CaMgTi2O6 (space group R3), interstitial Li; r2SCAN, against HSE06's band edges; EC − ED 0.92 eV; depth of the defect's deepest level from the nearer band edge 0.92 eV
Ta₄GaGe (space group P4/mcc); DFT-r2SCAN; ε″ (interband, 3 eV) 18; ε″ (interband, 5 eV) 9.8
In₅N₂P₂Sb (space group R3m); r2SCAN+SOC; mean atomic volume 22.9 Å³ per atom
chalcopyrite ZnSiP₂ (space group I-42d); DFT-r2SCAN; electron effective mass m* 0.36 m₀ [measured: electron mass 0.4 m_e (single crystal)]
C12H16MoO7P (space group P-1); r2SCAN+rVV10; effective mass of electrons at an angle of 3° to [101] 15 m₀
CsLiMoBr₆ (space group C2); r2SCAN+U+rVV10; Mo local moment 1.62 μ_B
ZrOTe (space group P4/nmm), holes; r2SCAN + spin-orbit coupling (remark: The undoped crystal's own electrons and holes change the coefficient by 10 μV/K or more up to 10¹⁸ per cm³ at 600 K and up to 10¹⁹ at 900 K, and the second set's often at heavier doping and lower temperature too. Those values hang on the gap, and on giving electrons and holes the same relaxation time. r2SCAN usually makes a gap too narrow. HSE06 gives these bands a gap of 1.04 eV); S (900 K, doping 1e+18 cm⁻³) 246 uV/K; S (900 K, doping 1e+19 cm⁻³) 377 uV/K; S (900 K, doping 1e+20 cm⁻³) 285 uV/K; S (900 K, doping 1e+21 cm⁻³) 133 uV/K
SrCu₂Ge₂ (space group P4/nmm); DFT-r2SCAN; mean atomic volume 18.4 Å³ per atom